First-principles data

When orthorhombic MoCoEu2O6 in Immm, No. 71 is calculated with PBE+U, the total magnetic moment is 0.00 μB/formula unit. When orthorhombic IrSr2O5 in Pnma, No. 62 is calculated with DFT (r2SCAN), the total magnetic moment is 0.00 μB/formula unit. We ran DFT (PBE) on rhombohedral PtAg2Cl6 in R-3, No. 148 and found that its total magnetic moment is 0.00 μB/formula unit. We ran hybrid DFT (HSE06) on orthorhombic YBO2Se in Cmc2_1, No. 36 and found that its total magnetic moment is 0.00 μB/formula unit. We ran HSEsol on triclinic Sn8In32CdS31 in P1, No. 1 and found that its total magnetic moment is 0.00 μB/formula unit. When trigonal TaSc4N4 in P3m1, No. 156 is calculated with DFT (r2SCAN) (remark: the magnetic order is undecided), the total magnetic moment is 0.93 μB/formula unit. When FeCoCd in P63/mmc is calculated with TM (remark: another spin order may be lower), the total magnetic moment is 4.15 μB/formula unit. We ran r2SCAN+rVV10 on monoclinic ScTl5O4 in C2/c, No. 15 and found that its total magnetic moment is 0.00 μB/formula unit. We ran rVV10 on monoclinic CrBr2 in C2/m, No. 12 (remark: not the ground state) and found that its total magnetic moment is 4.00 μB/formula unit. We ran optB86b-vdW on MnFePd6 in P4/mmm and found that its total magnetic moment is 8.70 μB/formula unit. When Sc5Ir4Al in P4/mmm is calculated with DFT (r2SCAN), the total magnetic moment is 0.08 μB/formula unit. When orthorhombic Al2NiFe2Mn in Amm2, No. 38 is calculated with DFT (PBEsol), the total magnetic moment is 3.68 μB/formula unit. We ran vdW-DF3-opt2 on CdCl2-type CoCl2 (remark: in its own antiferromagnetic order) and found that its total magnetic moment is 0.00 μB/formula unit. We ran DFT-LDA on tetragonal GaInMn2 in P4/mmm, No. 123 (remark: another spin order may be lower) and found that its total magnetic moment is 5.39 μB/formula unit. We ran r2SCAN+rVV10 on monoclinic Cr3K2Te6 in C2/m, No. 12 (remark: the magnetic order is undecided) and found that its total magnetic moment is 8.62 μB/formula unit. When monoclinic Br5Cl in C2, No. 5 is calculated with r2SCAN+D4, the total magnetic moment is 0.00 μB/formula unit.